DFT results

CoBiSrSbO$_{6}$ (space group Pbca) by r2SCAN+U → volume per atom 14 A^3/atom
Cu$_{2}$TlTe$_{2}$ (space group I4/mmm) by r2SCAN meta-GGA → minimum copper–tellurium bond distance d$_{min}$ 2.61 Å, minimum thallium–tellurium bond distance d$_{min}$ 3.60 Å
GaRh$_{2}$Nb$_{2}$Sb(110) slab (space group I$\bar{4}$2d), outermost layer GaRh2Nb2Sb, subsurface GaRh2Nb2Sb by r2SCAN meta-GGA → E$_{vac}$ − E$_{F}$ 4.2 eV
Fe$_{2}$Na$_{3}$Br$_{8}$ (space group C2/m) by r2SCAN+U+rVV10 → Fe local moment 3.75 μB
rocksalt HgSe (space group Fm$\bar{3}$m) by r2SCAN meta-GGA → optical reflectivity R at 450 nm 52 %, optical reflectivity R at 550 nm 46 %, optical reflectivity R at 633 nm 39 %, optical reflectivity R at 650 nm 36 %
Bi$_{2}$Mg$_{2}$Sr(10$\bar{1}$1) slab (space group P$\bar{3}$m1), outermost layer Mg, subsurface Bi, from the bulk band edges by r2SCAN+rVV10 → VBM depth below vacuum 3.8 eV
Zr$_{2}$ScYSb$_{2}$ (space group I4mm) by r2SCAN meta-GGA → volume per atom 24 A^3/atom
Zn$_{2}$Ni$_{6}$C (space group P4/mmm) by r2SCAN meta-GGA → stiffness matrix element C$_{11}$ 352 GPa, stiffness matrix element C$_{12}$ 111 GPa, stiffness matrix element C$_{13}$ 160 GPa, stiffness matrix element C$_{33}$ 254 GPa, stiffness matrix element C$_{44}$ 108 GPa, stiffness matrix element C$_{66}$ 68.5 GPa
junction between Al$_{0.6875}$Ga$_{0.3125}$As$_{0.3125}$Sb$_{0.6875}$ and In$_{0.5}$Al$_{0.5}$As$_{0.625}$Sb$_{0.375}$ (substrate: In$_{0.875}$Ga$_{0.125}$As(001)) by HSE06+SOC → conduction band discontinuity ΔE$_{c}$ (positive if higher in In$_{0.5}$Al$_{0.5}$As$_{0.625}$Sb$_{0.375}$) -0.472 eV, valence band discontinuity ΔE$_{v}$ (positive if higher in Al$_{0.6875}$Ga$_{0.3125}$As$_{0.3125}$Sb$_{0.6875}$) 0.130 eV, calculated energy gap of Al$_{0.6875}$Ga$_{0.3125}$As$_{0.3125}$Sb$_{0.6875}$ 1.395 eV, calculated energy gap of In$_{0.5}$Al$_{0.5}$As$_{0.625}$Sb$_{0.375}$ 1.053 eV
Pu$_{3}$PaK$_{4}$O$_{12}$ (space group I4/mmm) by r2SCAN meta-GGA → conduction-band effective mass 3.10 m_0
SnGaAgTe$_{4}$ (space group I$\bar{4}$), valence-band holes by HSE06+SOC → thermoelectric power at 600 K and a carrier density of 1e+18 cm⁻³ 480 uV/K, thermoelectric power at 600 K and a carrier density of 1e+19 cm⁻³ 295 uV/K, thermoelectric power at 600 K and a carrier density of 1e+20 cm⁻³ 163 uV/K, thermoelectric power at 600 K and a carrier density of 1e+21 cm⁻³ 75 uV/K
TiHfSc$_{3}$N$_{5}$ (space group R3m) by DFT (PBEsol) → volume per atom 11 A^3/atom
Mg2ZnO3 (space group P3m1), at 3 GPa by DFT (PBEsol) → lowest zone-center optical phonon frequency (negative if imaginary) 70.38 cm⁻¹, lattice thermal conductivity at 300 K, averaged over x, y and z 31.90 W m⁻¹ K⁻¹, in-plane (⊥ c) lattice thermal conductivity at 300 K 39.80 W m⁻¹ K⁻¹, lattice thermal conductivity parallel to c (300 K) 16.09 W m⁻¹ K⁻¹, directionally averaged lattice thermal conductivity at 300 K without isotope scattering 34.40 W m⁻¹ K⁻¹
PNO$_{2}$F$_{6}$ (space group Cmmm), at 2 GPa by r2SCAN+D3(BJ) → calculated energy gap 3.9 eV
C$_{16}$H$_{15}$N$_{3}$ (space group P$\bar{1}$) by r2SCAN+rVV10 → stiffness matrix element C$_{11}$ 28.1 GPa, stiffness matrix element C$_{12}$ 5.9 GPa, stiffness matrix element C$_{13}$ 9.9 GPa, stiffness matrix element C$_{22}$ 15.3 GPa, stiffness matrix element C$_{23}$ 11.1 GPa, stiffness matrix element C$_{33}$ 16.2 GPa
BaSrZnBi2 (space group Cmc21) by MACE-MPA-0 (machine-learned potential) → Voigt–Reuss–Hill shear modulus 14.61 GPa, VRH Young's modulus 36.85 GPa, VRH Poisson's ratio 0.261, longitudinal sound speed in the polycrystalline material 2.631 km s⁻¹, transverse acoustic velocity v$_{T}$ in polycrystalline form 1.497 km s⁻¹, Debye temperature Θ$_{D}$ from the average sound velocity 149.9 K
Al$_{3}$Sc$_{2}$Si$_{2}$ (space group C2/m) by r2SCAN meta-GGA (remark: metallic, and in good metals electrons carry most of the heat) → bulk modulus divided by modulus of rigidity 1.31, v$_{l}$ 8.05 km s⁻¹, S-wave velocity V$_{S}$ 4.95 km s⁻¹, Debye velocity 5.46 km s⁻¹, Debye temperature (Θ$_{D}$) 634 K, minimal lattice thermal conductivity (k$_{min}$) 1.5 W m⁻¹ K⁻¹
CeTlK$_{2}$Br$_{6}$ (space group P2$_{1}$/c) by r2SCAN+U → minimum cerium–bromine bond distance d$_{min}$ 2.91 Å, minimum thallium–bromine bond distance d$_{min}$ 3.25 Å, minimum potassium–bromine bond distance d$_{min}$ 3.31 Å
K3Mg2SbO6 (space group C2/m) by r2SCAN meta-GGA → electron m* at 5° relative to the a axis 0.40 m_0, m$_{e}$* along b 0.41 m_0, electron effective mass at 5° from the normal to the ab plane 0.51 m_0
Zr$_{7}$C$_{2}$N$_{5}$ (space group P$\bar{1}$), neutral H in an interstitial position, 28-atom cell by HISS → density of states within about 0.4 eV of the Fermi energy 0.236 states/eV per atom
CuNi$_{3}$ (space group C2/m) by r2SCAN meta-GGA → density of states at the Fermi energy 0.89 per eV per atom
AuSb$_{2}$As (space group Pmm2) by r2SCAN meta-GGA → density of states at the Fermi energy including spin-orbit interaction 0.30 per eV per atom
NpH$_{4}$I$_{5}$ (space group P1) by r2SCAN+rVV10 shifted to the HSE06 gap → refractive index at 589 nm in a direction 16° from the a axis 1.77, principal refractive index at 589 nm (25° from b) 2.20, n(589 nm) at 52° from c 2.99
F-43m CdS(100) on P212121 BaGeO3(001) by r2SCAN+rVV10 with HSE06 band edges → valence band discontinuity ΔE$_{v}$ (positive if higher in CdS) 1.69 eV, conduction band discontinuity ΔE$_{c}$ (positive if higher in CdS) -1.71 eV